First-principles data

monoclinic Br<sub>3</sub>OTa in P2<sub>1</sub>/m, monoclinic; PBEsol (remark: without LO-TO splitting); maximum zone-center phonon frequency (no LO-TO splitting) 458 cm^-1
rhombohedral FH<sub>4</sub>Li<sub>5</sub> in R-3m, rhombohedral; r2SCAN (remark: without LO-TO splitting); maximum zone-center phonon frequency (no LO-TO splitting) 1150 cm^-1
CuAg in P-6m2, on the lattice of PdAg; r2SCAN (remark: without LO-TO splitting); maximum zone-center phonon frequency (no LO-TO splitting) 144 cm^-1
tetragonal Mo<sub>3</sub>P<sub>2</sub> in P4/mbm, tetragonal; PET-OMat-S (machine-learned potential) (remark: without LO-TO splitting); maximum zone-center phonon frequency (no LO-TO splitting) 395 cm^-1
3R-NbSe<sub>2</sub>, -1.5% strain along the [11-20] axis, no transverse cell relaxation; r2SCAN+D3(BJ) (remark: without LO-TO splitting); maximum zone-center phonon frequency (no LO-TO splitting) 289 cm^-1
trigonal Al<sub>3</sub>Ga<sub>2</sub>InSb<sub>6</sub> in P3m1, trigonal, under biaxial strain of -1% in the (11-20) plane; PBEsol (remark: without LO-TO splitting); maximum zone-center phonon frequency (no LO-TO splitting) 326 cm^-1
AgCu2Ga in P4/mmm; r2SCAN (remark: doubtful: differences from other cells or methods may come from unequal k-meshes, smearings or other settings; without LO-TO splitting); maximum zone-center phonon frequency (no LO-TO splitting) 207 cm^-1
triclinic C<sub>10</sub>H<sub>20</sub>N<sub>6</sub>NiO<sub>8</sub>S<sub>2</sub> in P-1, triclinic, pressure: 2 GPa; MACE-MPA-0+D3(BJ) (machine-learned potential) (remark: without LO-TO splitting); maximum zone-center phonon frequency (no LO-TO splitting) 3286 cm^-1
orthorhombic AlAs<sub>3</sub>GaIn in C222<sub>1</sub>, orthorhombic; MACE-MPA-0 (machine-learned potential) (remark: without LO-TO splitting); maximum zone-center phonon frequency (no LO-TO splitting) 324 cm^-1
rhombohedral BaGa<sub>2</sub>Li<sub>2</sub>Mg<sub>2</sub> in R-3m, rhombohedral; PET-OMAD-S (machine-learned potential) (remark: without LO-TO splitting); maximum zone-center phonon frequency (no LO-TO splitting) 355 cm^-1
monoclinic Ho<sub>2</sub>O<sub>11</sub>Te<sub>4</sub> in C2/c, monoclinic; r2SCAN (remark: without LO-TO splitting); maximum zone-center phonon frequency (no LO-TO splitting) 792 cm^-1
zinc-blende AlP, +3.6% strain along the [111] axis, no transverse cell relaxation; LDA (remark: without LO-TO splitting); maximum zone-center phonon frequency (no LO-TO splitting) 425 cm^-1; vs experiment: unstrained AlP (zincblende, F-43m): zone-centre TO phonon = 54.5 meV